First-principles data

r2SCAN run on AuAg3Pd12 (space group P4/mmm, #123) finished: unit cell volume = 247.7 Å³, number of atoms in the cell = 16
PET-OMat-S (machine-learned potential) run on PtSiP2 (space group P-4m2) finished: unit-cell volume (4 atoms) = 74.58 Å³
BEEF-vdW run on VYS4 (space group P-1, #2) finished: unit cell volume = 320.3 Å³, number of atoms in the cell = 12
LDA run on PdPt (space group Fd-3m) finished: unit cell volume = 463.6 Å³, number of formula units Z = 16, volume per atom = 14.49 Å³
r2SCAN+rVV10 run on La4N2Se3 (space group Pnma, #62) finished: unit-cell volume = 902.2 Å³, number of formula units Z = 4
WC run on SnBa2SiS6 (space group C2, #5) finished: conventional cell volume = 519.3 Å³, number of formula units Z = 2
HSE06 run on Au4W (space group I4/mmm, #139) finished: cell volume V (Z = 2) = 169.5 Å³
PBEsol run on Ni8Pt2Fe (space group C2/m, #12) finished: unit cell volume = 251.0 Å³, number of formula units Z = 2, volume per atom = 11.41 Å³
r2SCAN run on W2La2O9 (space group P-1, #2) finished: volume of the conventional unit cell (Z = 2) = 350.7 Å³
B1WC run on GaCuBr4 (space group I-4, #82) finished: unit-cell volume = 350.6 Å³, number of atoms in the cell = 12
GFN1-xTB (tight binding) run on InBi3Se6 (space group R3m, #160) finished: unit cell volume (hexagonal axes, Z = 3) = 770.0 Å³
r2SCAN run on Ta2Ti2C3 (space group C2/m, #12) finished: unit cell volume (14 atoms) = 169.1 Å³
PBEsol run on PdScSi (space group P-6m2, #187) finished: cell volume = 96.98 Å³, number of formula units Z = 2
PBEsol run on Ga2Cu2Se2TeS (space group C2, #5) finished: conventional cell volume = 349.1 Å³, number of formula units Z = 2
PET-MAD-S 1.6 (machine-learned potential) run on rock-salt lanthanum monoantimonide (space group Fm-3m, #225) finished: cell volume V = 280.8 Å³, number of atoms in the cell = 8
r2SCAN+rVV10 run on TaNa2CsP8 (space group P4/nnc, #126) finished: cell volume (24 atoms) = 639.1 Å³
r2SCAN+rVV10 run on Ga3Br5 (space group Cmcm) finished: unit-cell volume = 978.6 Å³, number of formula units Z = 4
SevenNet-0 (machine-learned potential) run on BiLaO4 (space group I41/a, #88) finished: volume of the conventional unit cell = 368.8 Å³, number of atoms in the cell = 24
HSE12s run on C2Si3 (space group Cm, #8) finished: volume of the conventional unit cell = 231.9 Å³, number of formula units Z = 4, volume per atom = 11.59 Å³
LDA run on B1 zinc monoxide finished: volume of the conventional unit cell = 74.77 Å³, number of formula units Z = 4
r2SCAN run on Ta3GeC2 (space group P63/mmc) finished: volume of the conventional unit cell (Z = 2) = 156.8 Å³
HSE06 run on K3Ta2BiO9 (space group P-3m1) finished: unit cell volume (15 atoms) = 196.8 Å³
PBE run on rock-salt sodium fluoride finished: unit-cell volume (8 atoms) = 103.6 Å³, volume per atom = 12.95 Å³
PBE+D3(BJ) run on HgCdAsF (space group P-6m2, #187) finished: conventional cell volume = 93.10 Å³, number of atoms in the cell = 4, volume per atom = 23.28 Å³
r2SCAN run on ZnNiRuTi (space group Pmmm, #47) finished: cell volume V = 52.01 Å³, number of atoms in the cell = 4
r2SCAN run on titanium(II) bromide (space group Fm-3m, #225) finished: unit-cell volume (Z = 4) = 299.5 Å³
PET-MAD-S 1.6 (machine-learned potential) run on HgRb2F6 (space group Fm-3m, #225) finished: unit cell volume (Z = 4) = 650.2 Å³, volume per atom = 18.06 Å³
HSE06 run on AuCuBa4O4Cl2 (space group C2/m, #12) finished: unit cell volume = 613.8 Å³, number of atoms in the cell = 24
PET-OMat-S (machine-learned potential) run on GaNiCr4S8 (space group F-43m, #216) finished: cell volume V (Z = 4) = 970.7 Å³, volume per atom = 17.33 Å³
PBE run on rock-salt barium monoselenide (space group Fm-3m, #225) finished: volume of the conventional unit cell (8 atoms) = 295.1 Å³
r2SCAN run on YKS2 (space group R3m, #160) finished: unit-cell volume (hexagonal axes, 12 atoms) = 313.3 Å³
r2SCAN run on Mo9Ge (space group C2/m, #12) finished: volume of the unit cell = 309.4 Å³, number of atoms in the cell = 20